Simulation summary

diamond cubic Si [Fd-3m] / PBE / volume of the conventional unit cell (8 atoms): 164.1 Å³
GaSi2Sb [P-42m] / r2SCAN+rVV10 / volume of the conventional unit cell: 765.8 Å³ / number of atoms in the cell: 32
hafnium zirconium ruthenium antimonide Hf3Zr3RuSb2 [P-62m] / PBEsol / volume of the unit cell: 186.9 Å³ / number of atoms in the cell: 9
Zr3CN2 [Fmmm] / PBE / cell volume V (24 atoms): 298.9 Å³
HfTa3SiGe [C2] / PBEsol / conventional cell volume (Z = 2): 199.6 Å³
NaLi2AcBi2 intermetallic [P-3m1] / HSE06 / cell volume (Z = 1): 162.9 Å³ / volume per atom: 27.15 Å³
LiScSTe [P3m1] / MACE-MPA-0 (machine-learned potential) / unit cell volume (Z = 1): 96.86 Å³
MgO [Fm-3m] / r²SCAN (remark: doubtful) / conventional cell volume: 73.82 Å³ / number of formula units Z: 4
FePd3Ni3Al intermetallic [P-4m2] / PET-OMat-S (machine-learned potential) / unit-cell volume (8 atoms): 103.9 Å³
Cs2PtI2Cl4 [I4/mmm] / r2SCAN+rVV10 / cell volume V: 574.9 Å³ / number of atoms in the cell: 18
BaFe3Ga3 intermetallic [P21/m] / PBEsol / unit cell volume: 243.6 Å³ / number of atoms in the cell: 14 / volume per atom: 17.40 Å³
ordered In0.5Ga0.5N [Pmc21] / PBEsol / unit cell volume (8 atoms): 106.0 Å³